First-principles data

MACE-MPA-0 (machine-learned potential) gives ordered LaHg₀.₇₅Zn₀.₂₅ (space group P4/mmm) (pressure: 8 GPa) a volume of 25.7 A^3/atom.
r²SCAN+rVV10 gives Mo15Sn2Se19 (space group R-3c) a volume of 21.8 A^3/atom.